Computed values

| compound | symmetry | method | volume of the conventional unit cell (12 atoms) [Å³] |
|---|---|---|---|
| trigonal Cd2Pb3SnS6 | P3m1 | r2SCAN meta-GGA | 287.7 |